At the r2SCAN level, gamma-barium metaphosphate (remark: without LO-TO splitting) shows a highest optical phonon frequency at Γ of 1297 cm-1.
According to r2SCAN+D3(BJ), HgI2 in Cmc21 (remark: without LO-TO splitting) has a highest optical phonon frequency at Γ of 198 cm-1. In the lab, HgI2 (red, P42/nmc) shows a highest zone-centre phonon of 144 cm⁻¹ (single crystal, B1g mode; some weaker modes not observed, Raman).